Simulation summary

r2SCAN+rVV10 gives Mg3BiSb in No. 11 a B/G ratio of 1.49, a longitudinal sound velocity of 3.42 km s⁻¹, a S-wave velocity V_S of 2.04 km s⁻¹, a mean acoustic wave velocity of 2.26 km s⁻¹, a θ_D of 217 K and a κ_min of 0.44 W/(m·K).